Calculated properties

compound; method; r²SCAN mean coefficient of linear thermal expansion (CLTE) between 300 and 1000 K [ppm/°C]; α_V B_T (300 K, r²SCAN) [MPa/K]; mode-averaged Grüneisen parameter at 300 K calculated with the r²SCAN functional; mean linear thermal expansion coefficient at 300 K from r2SCAN [ppm/°C]
1T''-NbTe2; r2SCAN+rVV10, quasi-harmonic to first order; 14.8; 1.53; 1.02; 14.4